First-principles data

[DFT-r2SCAN] Rh3PbH (space group Pm-3m): distance to the convex hull = 0.0 meV/atom, cohesive energy per atom = 4.38 eV atom⁻¹, electronic density of states at the Fermi level N(E_F) = 0.52 per eV per atom, γ_bare = 6.15 mJ/(mol K²), theoretical density = 13.14 g/cm^3, formation energy E_f calculated with spin–orbit coupling (SOC) = -0.064 eV atom⁻¹
[DFT-r2SCAN] BaCaAu2P2 (space group P-3m1): distance to the convex hull = 0.0 meV/atom, cohesive energy per atom = 3.98 eV atom⁻¹, electronic density of states at the Fermi level N(E_F) = 0.08 per eV per atom, γ_bare = 1.14 mJ/(mol K²), theoretical density = 7.58 g/cm^3, formation energy E_f calculated with spin–orbit coupling (SOC) = -1.038 eV atom⁻¹
[r²SCAN+rVV10] rhombohedral MnZnTe2 (space group R3m): vibrational entropy at 50 K = 31.6 J/(mol K), vibrational entropy at 100 K = 72.0 J/(mol K), vibrational entropy at 200 K = 130.4 J/(mol K), vibrational entropy at 298 K = 168.0 J/(mol K), vibrational entropy at 600 K = 236.4 J/(mol K), vibrational entropy at 1000 K = 286.8 J/(mol K)
[DFT-r2SCAN] Rb2Li2GeO4 (space group P-1): constant-volume heat capacity at 50 K = 46.8 J/(mol K), constant-volume heat capacity at 100 K = 88.2 J/(mol K), constant-volume heat capacity at 200 K = 144.9 J/(mol K), constant-volume heat capacity at 298 K = 175.5 J/(mol K), constant-volume heat capacity at 600 K = 208.8 J/(mol K), constant-volume heat capacity at 1000 K = 218.7 J/(mol K)
[DFT-r2SCAN] LaCu3Zn (space group I4mm): distance to the convex hull = 54 meV/atom, cohesive energy per atom = 3.58 eV atom⁻¹, electronic density of states at the Fermi level N(E_F) = 0.49 per eV per atom, γ_bare = 5.80 mJ/(mol K²), theoretical density = 7.44 g/cm^3
[PET-OMAD-S (machine-learned potential)] tetragonal MoCaS4 (space group I41/a): lowest Γ-point phonon frequency excluding acoustic modes (imaginary reported as negative) = 37.13 cm⁻¹, coefficient of linear expansion at 300 K averaged over the three principal axes = 16.93 ppm/°C, overall Grueneisen parameter (T = 300 K) = 1.293, heat capacity at 300 K under constant pressure = 137.82 J/(mol K), entropy at 298.15 K = 200.46 J/(mol K)
[PBEsol+DMFT] cubic AuCuV6 (space group Pm-3): Sommerfeld constant = 69.264 mJ/(mol K²)
[PBEsol+DMFT] (10-10) trigonal SnIn2Rh2 surface (space group P-3m1), 3.8 Å film: Sommerfeld constant = 9.575 mJ/(mol K²)